DFT results

CuCs2O2 (P6/mmm)
functional: r2SCAN+U+rVV10
magnetic moment: 0.00 μB per formula unit

Cs3C14 (C2/m)
functional: r2SCAN
magnetic moment: 0.00 μB per formula unit

NaMnAs (P4/nmm)
functional: r2SCAN
magnetic moment: 0.00 μB per formula unit

cesium aluminate (P2/m)
functional: r2SCAN0
magnetic moment: 0.00 μB per formula unit

W9O25Cl4 (P-1)
functional: r2SCAN
magnetic moment: 0.00 μB per formula unit

MgVWB6 (R3m)
functional: PBE
magnetic moment: 0.00 μB per formula unit

Fe2Ge3 (P-4c2)
functional: rev-vdW-DF2
magnetic moment: 0.00 μB per formula unit

WTa5As3 (Pnnm)
functional: r2SCAN
magnetic moment: 0.00 μB per formula unit

BiSr4LiTe3 (Pbcm)
functional: r2SCAN+rVV10
magnetic moment: 0.00 μB per formula unit

swedenborgite Co4CaBaO7
functional: r2SCAN+U
magnetic moment: 2.00 μB per formula unit

TiHfFe2O6 (R3)
functional: r2SCAN
remark: another spin order may be lower
magnetic moment: 3.14 μB per formula unit

Ga3PtMg2 (Cmcm)
functional: r2SCAN
magnetic moment: 0.00 μB per formula unit

potassium niobium oxide (Pm-3m)
functional: r2SCAN
magnetic moment: 0.00 μB per formula unit

La3Co3Sb (P63/m)
functional: PBEsol
remark: another spin order may be lower
magnetic moment: 2.05 μB per formula unit

Sn2Fe5MnGe2 (Cm)
functional: revTPSS
remark: another spin order may be lower
magnetic moment: 11.29 μB per formula unit

Ba4CaU3O12 (C2/m)
functional: r2SCAN+U
magnetic moment: 4.0 μB per formula unit

AgNiSr (P21/m)
functional: r2SCAN
remark: the magnetic order is undecided
magnetic moment: 0.69 μB per formula unit

CdBi2GeO6 (Cc)
functional: HSE06
magnetic moment: 0.00 μB per formula unit

AlHf (Fm-3m)
functional: r2SCAN
magnetic moment: 0.00 μB per formula unit

CoSeS (P213)
functional: r2SCAN
magnetic moment: 1.00 μB per formula unit

TiCaF5 (C2/c)
functional: PBEsol
magnetic moment: 1.00 μB per formula unit

potassium cobalt trifluoride (P4/mmm)
functional: r2SCAN+rVV10
magnetic moment: 0.00 μB per formula unit

NbFeLiO4 (Imma)
functional: vdW-DF-C09
remark: another spin order may be lower
magnetic moment: 4.00 μB per formula unit

Co3Y4LiC4 (Fmmm)
functional: r2SCAN
magnetic moment: 0.00 μB per formula unit